With r2SCAN with the coupling to phonons, we obtain for Ac3Ir in P-3m1 a γ (r2SCAN) of 14.87 mJ/(mol K²).

With r²SCAN, we obtain for cubic EuIrAgH6 (europium iridium silver hydride) in F-43m a ρ of 8.09 g/cc, an E_compound − E_competing phases of -1 meV atom⁻¹ and a cohesive energy E_c of 3.32 eV per atom.

Calculations on orthorhombic Cs3PdF5 (cesium palladium fluoride) in Pnma with r2SCAN+rVV10 yield a ρ of 4.63 g/cc, an E_compound − E_competing phases of 22 meV atom⁻¹ and a cohesive energy E_c of 3.76 eV per atom.

With r2SCAN+rVV10, we obtain for monoclinic Fr2CeI4Br2 in C2/m a ρ of 5.32 g/cc and an E_compound − E_competing phases of 14 meV atom⁻¹.

Calculations on anti-Ruddlesden–Popper Ba4As2O with r²SCAN yield a V/N of 33.0 Å³ per atom.

With r2SCAN+U, we obtain for tetragonal Sr2NiTeO6 in I4/m a formation energy of -2.23 eV per atom.

Calculations on trigonal LiCoAlF6 (lithium cobalt aluminum fluoride) in P312 with r2SCAN+U yield a V/N of 10.0 Å³ per atom.

With at 0 K, r2SCAN, we obtain for orthorhombic TaO(PO4) (tantalum oxyphosphate) in Pna2_1 a largest linear electro-optic coefficient at constant strain of 0.74 pm/V, a clamped (n³r)_max of 5.1 pm/V and a max. n³r^S/ε (ε parallel to the field) of 0.23 pm/V.

With EAM (force field), we obtain for tetragonal intermetallic TiAgCu2 in I-4m2 (remark: doubtful: it relaxed to a cell whose proportions differ from the given one's by over 8%) a min. optical phonon freq. at Γ (imag. as negative) of 127.5 cm⁻¹.

Calculations on trigonal MgB2C2 in P-3m1 with PBE yield a net magnetization of 0.00 μB/atom.

Calculations on Y2ScInN4 in R3m with PBEsol yield a lattice parameter along the a axis of 3.350 Å, a c lattice constant of 32.21 Å, a ρ of 6.263 g/cc, a nearest-neighbor distance averaged over all atoms of 2.332 Å and a shortest interatomic distance of 2.261 Å.

Calculations on Cs13Fe2O5 in P2221 with r²SCAN yield a V/N of 59.4 Å³ per atom.

Calculations on trigonal Li2HfF6 (lithium hexafluorohafnate) in P-31m with HSE06 yield a formation energy of -3.60 eV per atom.

Calculations on β-silicon nitride (-2.4% strain applied along the [1-100] axis) with PBEsol yield a directional harmonic mean hole mass ⟨1/m_h*⟩⁻¹ of 0.989 m₀, a ΔE vs. the undeformed cell of 5.895 meV atom⁻¹ and a uniaxial stress σ (positive in tension) of -7.256 GPa.

With r2SCAN+rVV10, we obtain for tetragonal Tl2CdSiTe4 in I-42m a ρ of 6.99 g/cc, an E_compound − E_competing phases of -28 meV atom⁻¹ and a cohesive energy E_c of 2.96 eV per atom. Measurements on it find a density of 7.075 g/cm³ (tetragonal, X-ray density).

Calculations on orthorhombic Cs2Ag2CrSe4 (cesium silver chromium selenide) in Ibam with r2SCAN+rVV10 (remark: the magnetic order is undecided) yield a net magnetization of 0.22 μB/atom.